Computed values

Compound; Symmetry; Theory; Result
Ru₂ErGe₂; I4/mmm; r²SCAN; "rms displacement at 298 K (Er, c) 0.103 Å; rms displacement at 298 K (Er, perpendicular to c) 0.089 Å; rms displacement at 298 K (Ru, c) 0.079 Å; rms displacement at 298 K (Ru, perpendicular to c) 0.062 Å; rms displacement at 298 K (Ge, c) 0.073 Å; rms displacement at 298 K (Ge, perpendicular to c) 0.070 Å"
K2NiF4-type MnRb₂F₄; -; r2SCAN+U; "rms displacement at 298 K (Rb, c) 0.115 Å; rms displacement at 298 K (Rb, perpendicular to c) 0.133 Å; rms displacement at 298 K (Mn, c) 0.102 Å; rms displacement at 298 K (Mn, perpendicular to c) 0.088 Å; rms displacement at 298 K (F, c) 0.131 Å; rms displacement at 298 K (F, perpendicular to c) 0.140 Å"